Q: What does r2SCAN give for Au2Ti3V3 (No. 25)?
A: The ΔE_hull is 6 meV per atom, the cohesive energy Ec is 4.64 eV per atom, the DOS at EF is 0.72 per eV per atom, the bare electronic specific heat coefficient γ is 13.60 mJ/(mol K²), the calculated density is 9.22 g/cm3 and the ΔHf (incl. SOC) is -0.309 eV per atom.

Q: What does r2SCAN give for NiHfTa glass (atomic ratio Ni:Hf:Ta = 60:31:9) (remark: a learned potential made the glass; some cells are partly ordered)?
A: The vibrational entropy at 300 K is 4.38 k_B per atom and the zero point energy EZP is 28.5 meV per atom.

Q: What does r2SCAN+rVV10 give for Bi2Mg (No. 12)?
A: The ΔE_hull is 110 meV per atom, the cohesive energy Ec is 2.37 eV per atom, the DOS at EF is 0.39 per eV per atom, the bare electronic specific heat coefficient γ is 2.76 mJ/(mol K²), the calculated density is 8.44 g/cm3 and the ΔHf (incl. SOC) is -0.047 eV per atom.

Task: estimate the PBEsol+DMFT result for CuV3 (No. 65) (under 5 GPa pressure).
Answer: Sommerfeld coefficient γ 10.724 mJ/(mol K²)

Q: What does r2SCAN give for MnFe2B4 (Immm)?
A: The ΔE_hull is 31 meV per atom, the cohesive energy Ec is 5.61 eV per atom, the DOS at EF is 0.26 per eV per atom, the bare electronic specific heat coefficient γ is 4.20 mJ/(mol K²) and the calculated density is 6.28 g/cm3.

Q: What does r2SCAN give for IrPtSi2Zn4 (No. 187)?
A: The ΔE_hull is 34 meV per atom, the cohesive energy Ec is 3.92 eV per atom, the DOS at EF is 0.14 per eV per atom, the bare electronic specific heat coefficient γ is 2.64 mJ/(mol K²), the calculated density is 9.87 g/cm3 and the ΔHf (incl. SOC) is -0.412 eV per atom.

Task: estimate the PET-MAD, harmonic, at constant volume, on a structure that the potential relaxed and DFT didn't result for NbSn2Ti (No. 6).
Answer: harmonic heat capacity at 298 K by a learned potential 94.8 J/(mol K)

Task: estimate the r2SCAN result for ordered LaNi2Sb1.5As0.5 (No. 115).
Answer: ΔE_hull 18 meV per atom, cohesive energy Ec 4.48 eV per atom, DOS at EF 0.38 per eV per atom, bare electronic specific heat coefficient γ 4.50 mJ/(mol K²), calculated density 8.11 g/cm3 and ΔHf (incl. SOC) -0.777 eV per atom